Calculated properties

InPb$_5$Cs$_6$Br$_{18}$ in P2$_1$
functional: r²SCAN+rVV10
magnetic moment: 0.00 μB/formula unit

Rb2CuInBr6 in R-3
functional: r²SCAN+rVV10
magnetic moment: 0.00 μB/formula unit

ScInB$_2$O$_6$ in R$\bar{3}$
functional: HSE06 hybrid DFT
net magnetic moment per formula unit: 0.00 μB

MoAl$_2$O$_6$ in Pbcn
functional: r²SCAN+U
magnetic moment: 0.00 μB/formula unit

Ga$_3$CoGd$_8$ in P6$_3$mc
functional: PBE+U
remark: another spin order may be lower
total magnetic moment per formula unit: 57.97 μB

Ni$_2$PdPt$_2$Co$_3$ in Pmmm
functional: r2SCAN meta-GGA
remark: another spin order may be lower
net moment: 8.81 μB per formula unit

ScLu$_2$B$_3$O$_9$ in C2/c
functional: r2SCAN meta-GGA
total spin moment: 0.00 μB/formula unit

FeNi2 in P-62m
functional: HSE12
remark: doubtful: the cells may be in different spin or electronic states, so their differences needn't come from the stated change; another spin order may be lower
magnetic moment: 4.81 μB per formula unit

TiTl$_2$F$_6$ in P$\bar{3}$m1
functional: r²SCAN+rVV10
net moment: 0.00 μB/formula unit

AlB2 in P6/mmm
functional: r²SCAN+rVV10
magnetic moment: 0.00 μB per formula unit

MnWO4 in P2/c
functional: r²SCAN+rVV10
remark: in its own antiferromagnetic order
net moment: 0.00 μB/formula unit

Zr$_3$VS$_7$Se in P3m1
functional: HSE06 hybrid DFT
remark: another spin order may be lower
net moment: 1.00 μB/formula unit

Rb4Na2(O2)3 in Immm
functional: r2SCAN meta-GGA
total magnetic moment: 0.00 μB per formula unit

CrSBr in C2/m
functional: HSE06 hybrid DFT
remark: another spin order may be lower
net moment: 3.0 μB per formula unit

AlTc$_3$MoB$_4$ in Pmm2
functional: HSE06 hybrid DFT
net moment: 0.00 μB/formula unit

CaO in F$\bar{4}$3m
functional: r²SCAN+rVV10
total magnetic moment: 0.00 μB per formula unit

Sn$_6$AlBiO$_{16}$ in C2/m
functional: r2SCAN meta-GGA
total spin moment per formula unit: 0.00 μB

SnCu$_2$Br$_6$ in R$\bar{3}$
functional: r²SCAN+rVV10
net magnetic moment per formula unit: 0.00 μB

ScTmTeS$_2$ in C2/m
functional: r2SCAN meta-GGA
remark: 4f moments left out
magnetic moment per formula unit: 0.00 μB

CuVNb$_6$ in I4/mmm
functional: r2SCAN meta-GGA
net moment per formula unit: 0.00 μB

Zr$_3$Te$_4$ in P2/m
functional: r²SCAN+D4
total magnetic moment per formula unit: 0.00 μB

VWSTe$_3$ in P3m1
functional: rev-vdW-DF2
remark: another spin order may be lower
magnetic moment: 0.78 μB per formula unit

1T-Nb$_2$CS$_2$
functional: vdW-DF-cx
magnetic moment per formula unit: 0.00 μB

Mn2Rh3Ge in P63/mmc
functional: r2SCAN meta-GGA
remark: not the ground state
magnetic moment per formula unit: 8.86 μB